* Hf24N23 [P31m], wavelength: 633, thickness: 10: r²SCAN, for the best-conducting or the mean polarisation (remark: above a zero of ε1 at 3.51 eV that is too damped to count) lowest plasmon resonance energy (max-conductivity or avg. polarization) 18.72 eV